First-principles data

crystal, space group, functional, result
orthorhombic Cu3ErBa2O7, -, r2SCAN, "largest local spin moment inside an atomic sphere, neglecting 4f moments 0.43 μB"
NpHo2Rb2Se6, C2/m, r²SCAN+rVV10, "largest local spin moment inside an atomic sphere, neglecting 4f moments 3.05 μB"
Mn2Ho, Fd-3m, r2SCAN, "largest local spin moment inside an atomic sphere, neglecting 4f moments 3.83 μB; ΔE (lowest non-altermagnetic order minus lowest altermagnetic order) -25 meV per magnetic atom"
quadruple perovskite Fe4Cu3DyO12, Im-3, r²SCAN+U, "largest local spin moment inside an atomic sphere, neglecting 4f moments 3.90 μB; ΔE (lowest non-altermagnetic order minus lowest altermagnetic order) -58 meV per magnetic atom"